First-principles data

Compound, Symmetry, System, Theory, Electronic specific heat coefficient C_el/T [mJ/(mol K²)]
TaRh2B4, Immm, -, PBEsol+DMFT, 3.997
(10-11)-oriented Ni surface, "R-3m, rhombohedral", 10.5 Å film, PBEsol+DMFT, 27.39
Ti3InO, "Cmcm, orthorhombic", -, PBEsol+DMFT, 9.715
W5MoN6, P3m1, -, PBEsol+DMFT, 21.35
CoInSn, "P4/mbm, tetragonal", -, PBEsol+DMFT, 4.668
CaRuC, P4/nmm, at 4.5 GPa, PBEsol+DMFT, 4.230
Mo2HfVN4, R3m, -, PBEsol+DMFT, 14.392
CoPtCu6, P-6m2, on the lattice of CoPtNi6, PBEsol+DMFT, 56.296
PtCo7, "P-6m2, hexagonal", -, PBEsol+DMFT, 121.92
Ta4NbFe, "C2/m, monoclinic", -, PBEsol+DMFT, 13.086
Zr6CuSn, "Pm-3, cubic", -, PBEsol+DMFT, 6.192
Pt4Co2PdNi, "Amm2, orthorhombic", -, PBEsol+DMFT, 134.40
(0 1 0)-oriented MgRhSi2 surface, "Cmcm, orthorhombic", 4.5 Å film, PBEsol+DMFT, 8.544
Ti2Co3Cu, "R-3m, rhombohedral", -, PBEsol+DMFT, 31.878
Sc4Ru, "R-3m, rhombohedral", -, PBEsol+DMFT, 13.340
Co5Al, "P-62m, hexagonal", +1% biaxial strain in the (0001) plane, PBEsol+DMFT, 62.40
Ta2RuNi, "P4/mmm, tetragonal", -, PBEsol+DMFT, 9.192
TaV2Ni6Zn3, Cmmm, -, PBEsol+DMFT, 23.88
Zr4Ir4FeCoNi2Al4, "I-42m, tetragonal", +4.5% biaxial strain in the (001) plane, PBEsol+DMFT, 50.00
YCoAl2, "Cmcm, orthorhombic", -, PBEsol+DMFT, 9.140
TiO, "P-62m, hexagonal", -, PBEsol+DMFT, 0.522
WMoSi2, P4mm, -, PBEsol+DMFT, 2.688
Co5CuTi6, "Cmmm, orthorhombic", -, PBEsol+DMFT, 50.26
Ta2V4CN2, "C2, monoclinic", -, PBEsol+DMFT, 12.609